* TaNbCr₄ [F4̄3m]: LDA conventional cell volume 315.1 Å³, number of formula units Z 4, volume per atom 13.13 Å³
* Zn11CoMo12O48 [C2]: r2SCAN+U conventional cell volume (144 atoms) 5067 Å³
* TiIrZn₂ [F4̄3m]: SCAN+rVV10 conventional cell volume (16 atoms) 221.4 Å³
* Mg₂CuF₈ [C2/m]: GGA-PBEsol conventional cell volume 243.0 Å³, number of formula units Z 2, volume per atom 11.05 Å³
* WAsO₄ [P1̄]: r2SCAN+rVV10 conventional cell volume 700.3 Å³, number of formula units Z 8
* Zr₅Al₃C [P6₃/mcm]: r²SCAN conventional cell volume (Z = 2) 337.1 Å³
* Mg₃LuSc₂N₃O₃ [C2/m]: r2SCAN+D3(BJ) conventional cell volume 260.8 Å³, number of formula units Z 2, volume per atom 10.87 Å³
* HfBi [P2₁3]: HSE12 conventional cell volume 189.2 Å³, number of atoms in the cell 8, volume per atom 23.65 Å³